* C18H20Ag2N4O6S2 [#2]: r2SCAN+rVV10 mean electron mass 15.00 electron masses
* cubic LaSn3(111) deposited on cubic Mg2Ge(111): r2SCAN+rVV10 with HSE06 band edges (remark: this method failed a lab check: a barrier's change between two metals on one substrate) electron barrier 0.0873 eV, hole barrier 0.334 eV
* Ba3AuIn3 [C2/m]: DFT (r2SCAN) plasma frequency 2.43 eV, rms Fermi velocity 3.50 ×10⁵ m/s, resistivity times mean free path 31.6 ×10⁻¹⁶ Ω m², lowest plasma frequency 1.23 eV, highest plasma frequency 3.76 eV, resistivity times mean free path along best axis 14.2 ×10⁻¹⁶ Ω m²
* RhPd3Sb2 [#12]: DFT (r2SCAN) electrons per atom (filled shells, Rh 4d) 8.5, band centre from the Fermi level (filled shells, Rh 4d) -2.62 eV, electrons per atom (filled shells, Pd 4d) 9.3, band centre from the Fermi level (filled shells, Pd 4d) -3.19 eV, electrons per atom (filled shells, Sb 5s) 1.6, band centre from the Fermi level (filled shells, Sb 5s) -10.00 eV
* ordered Cd0.75Zn0.25S0.25Te0.75 [#160], (11-20)-plane biaxial strain: +1.5%: hybrid DFT (HSE06) calculated smallest direct gap 1.018 eV, energy relative to the unstrained cell 3.440 meV/atom, mean in-plane stress, positive in tension 1.172 GPa
* Si2Se [#63], under 2 GPa pressure: r2SCAN+rVV10 (remark: without LO-TO splitting) top optical phonon 540 cm⁻¹
* In2B3P5 [#44], in the Ga2B3P5 lattice: DFT-PBEsol density of states within about 0.2 eV of the Fermi level 0.074 states/eV per atom
* Sn3As2S6(10-11) slab [#147], 13.2 Å thin film: hybrid DFT (HSE06) calculated band gap 1.75 eV
* VRh [#65]: DFT (LDA) lowest optical phonon at the zone centre (negative if imaginary) 142.4 cm⁻¹
* Na2PbMnCl6 [#146]: r2SCAN+U+rVV10 distance to the next valence band of its spin 0.12 eV
* In2SiTe [I-42d]: HSE06 + SOC undoped Seebeck coefficient with scattering by density of states (600 K) -829 μV/K, undoped Seebeck coefficient with scattering by density of states (900 K) -552 μV/K
* CaMgPb2P4 [I-4], 1 + 1 superlattice: DFT (r2SCAN) volume 28.7 Å³ per atom
* Pd2Al(2 1 0) slab [#62], PdAl-terminated, with Pd beneath: DFT (r2SCAN) surface energy 1.57 J/m²
* cubic K2O(111)/cubic Li2Te(111) interface: r2SCAN+rVV10 work of separation 1.13 J/m², shortest distance across 1.86 Å, interface dipole -2.53 eV
* C10H6N2O4 [#2]: r2SCAN+rVV10 hole mass (along a) 2.0 m_e, hole mass (at 18° from the normal to the ac plane) 20 m_e, hole mass (at 14° from [01−1]) 42 m_e
* AgSi [#71]: DFT-PBEsol lowest optical phonon at the zone centre (negative if imaginary) 41.62 cm⁻¹